DFT results

According to DFT (r2SCAN), Y3Ga3Al (space group C2/m) has a magnetisation of 0.094 T and a spin polarisation at Fermi level of 24 %. At the DFT (r2SCAN) level, V5SiC2 (space group I4/mcm) shows an interband ε2 (3 eV) of 14 and an interband ε2 (5 eV) of 9.2. According to r2SCAN+rVV10, a MoSTe/WTeS van der Waals heterostructure has a binding energy of 18.3 meV/Å², a spacing of 3.62 Å and an interface dipole of -0.150 eV. According to r2SCAN+rVV10, C14H28CuN2O12S2 (space group P-1) has a bulk over shear modulus of 2.62, a longitudinal sound speed of 4.07 km/s, a transverse sound speed of 2.05 km/s, a mean sound speed of 2.30 km/s, a Debye temperature of 328 K and a minimum lattice thermal conductivity of 1.0 W/(m K). According to r2SCAN+U, Ni(O2)F (space group C222_1) has an elastic constant (C11) of 141 GPa, an elastic constant (C12) of 15.9 GPa, an elastic constant (C13) of 64.3 GPa, an elastic constant (C22) of 289 GPa, an elastic constant (C23) of 58.7 GPa and an elastic constant (C33) of 171 GPa. According to DFT (r2SCAN), LiB (space group P63/mmc) has a density of 1.36 g/cm³, an energy above competing phases of 22 meV/atom, a cohesive energy of 4.10 eV/atom and a states at Fermi level of 0.17 per eV per atom. According to r2SCAN with HSE06 band edges, a silicon substitutional on aluminum in Ba6Sc2Al4O15 (space group P2/c) (4g site at (0.22, 0.26, 0.77), under growth conditions most favorable to the defect) has a formation energy with Fermi level in mid gap of -0.74 eV. According to DFT (PBEsol), CuAgCdGeS2Te2 (space group C2) (lattice parameters set to CuAgCdSiS2Te2 values) has a lowest optical phonon at the zone centre (negative if imaginary) of 13.01 cm⁻¹. At the DFT (r2SCAN) level, Pd3Se4 (space group Cmcm) shows a volume of 24.9 Å³ per atom. According to r2SCAN+rVV10, cubic K2Se(110) grown on orthorhombic Ba2ZnBi2(011) has a work of separation of 0.51 J/m², a shortest distance across of 2.50 Å and an interface dipole of -1.41 eV. At the DFT (r2SCAN) level, La2Au7Al3 (space group P2/m) shows an electrons per atom (filled shells, La 5d) of 2.2, a band centre from the Fermi level (filled shells, La 5d) of -2.73 eV, an electrons per atom (filled shells, La 4f) of 0.2, a band centre from the Fermi level (filled shells, La 4f) of -2.43 eV, an electrons per atom (filled shells, Au 5d) of 9.6 and a band centre from the Fermi level (filled shells, Au 5d) of -5.08 eV. According to hybrid DFT (HSE06), a tantalum substitutional on hafnium neighboring a lanthanum substitutional on hafnium in baddeleyite-type hafnium oxide has a transition level above valence band (+1/0) of 0.59 eV, a transition level below conduction band (+1/0) of 5.10 eV, a transition level above valence band (0/-1) of 4.75 eV, a transition level below conduction band (0/-1) of 0.93 eV, a transition level above valence band (-1/-2) of 5.37 eV and a transition level below conduction band (-1/-2) of 0.32 eV.